6H-SiC in P63mc, +1.5% uniaxial strain along [0001]
functional: PBE+D3(BJ)
hole mass (harmonic mean over directions): 0.704 m_e
energy relative to the unstrained cell: 3.514 meV/atom
uniaxial stress, positive in tension: 7.887 GPa
observed: unstrained SiC (6H, P63mc): hole mass 1 m_e

anti-CdI2-type CTa2
functional: PBEsol
density of states within about 0.2 eV of the Fermi level: 0.233 states/eV per atom
shear modulus (Hill average): 150.8 GPa
Young's modulus (Hill average): 382.0 GPa
elastic constant C11: 495.9 GPa
elastic constant C12: 169.5 GPa
elastic constant C13: 149.9 GPa

rocksalt BrLi in Fm-3m, #225, at 5 GPa
functional: PBE
bulk modulus: 46 GPa
observed: BrLi (Fm-3m) at ambient pressure: bulk modulus 23.8 GPa

BiBr2Sb in C2/m, #12
functional: HSE06
calculated band gap: 1.06 eV

Cs2InIO6 in R-3m
functional: r²SCAN+rVV10
density: 6.28 g/cm³
cohesive energy: 3.55 eV/atom

CaO4Ti2 in Cmcm, #63
functional: r2SCAN
density: 4.44 g/cm³
energy above competing phases: 31 meV/atom
cohesive energy: 6.48 eV/atom
states at Fermi level: 0.39 per eV per atom

double perovskite Ca2CrO6Os
functional: r²SCAN+U
largest atomic moment: 2.30 μB
magnetisation: 0.00 T
lead of parallel spins over the best other order: -144 meV per magnetic atom

hexagonal diamond Si in P63/mmc, +1.5% shear strain between [1-100] and [11-20]
functional: PBEsol
energy relative to the unstrained cell: 0.922 meV/atom
shear stress: 0.987 GPa

AgGaSe4Si in I-4, #82
functional: at 0 K, r²SCAN
largest clamped Pockels coefficient r: 4.56 pm/V
largest clamped n³r: 81.0 pm/V
clamped n³r over the permittivity along the field in the best direction: 8.64 pm/V

TaGe2 in I4/mmm
functional: r²SCAN+rVV10
formation energy: -0.19 eV/atom

Br5In4Rb in P4, #75
functional: r²SCAN+rVV10
magnetic moment: 0.00 μB/atom

ordered K0.2Na0.8Cl in I4/m, #87
functional: r²SCAN+rVV10
volume: 23.5 Å³/atom